Simulation summary

formula	symmetry	theory	remark	result
Ag2AlF5	P4/mmm	PBE+D3(BJ)	-	cell volume 115.3 Å³; number of formula units Z 1; volume per atom 14.41 Å³
In2PSb	C2/m	LDA	-	volume of the unit cell (8 atoms) 187.0 Å³; volume per atom 23.38 Å³
Cu7Si	Fm-3m	r2SCAN+SOC	-	cell volume 368.3 Å³; number of formula units Z 4
Gd2YMn4Sn4	Immm	PBEsol	not the ground state	unit cell volume 459.5 Å³; number of atoms in the cell 22